Computed values

formula & symmetry & theory & result \\
\hline
trigonal GaIn$_2$P$_3$ & P3m1, trigonal & r2SCAN & unit-cell volume 143.6 Å³; number of atoms in the cell 6 \\
tetragonal AsB$_2$Bi & P$\bar{4}$m2, tetragonal & rSCAN & unit-cell volume (4 atoms) 67.92 Å³ \\
cubic F$_3$NO & Pa$\bar{3}$, cubic & r2SCAN & conventional cell volume 554.8 Å³; number of atoms in the cell 40 \\
hexagonal SbSnTi$_4$ & P$\bar{6}$m2, hexagonal & r2SCAN & cell volume V (Z = 1) 108.9 Å³ \\
cubic BaNbO$_3$ & - & PBEsol & volume of the conventional unit cell (Z = 1) 67.61 Å³; volume per atom 13.52 Å³ \\
trigonal AlCo$_2$ & P$\bar{3}$m1, trigonal & EAM (force field) & conventional cell volume 74.20 Å³; number of formula units Z 2 \\
cubic BaGeNaO$_6$Ta & F$\bar{4}$3m, cubic & r2SCAN & conventional cell volume (Z = 4) 477.2 Å³ \\
monoclinic Cu$_2$Pd$_5$ & C2/m, monoclinic & PET-OMat-S (machine-learned potential) & volume of the unit cell 201.8 Å³; number of formula units Z 2 \\